Computed values

compound & space group & system & functional & calculated energy gap [eV] & experimental value \\
\hline
SnCdK$_2$S$_4$ (1 0 0) surface & C2 & 17.7 Å film & mBEEF & 2.37 & bulk SnCdK2S4 (monoclinic): band gap = 2.2 eV \\
AlPd$_6$Ca$_2$ & Fm$\bar{3}$m & - & r²SCAN & 0.00 & - \\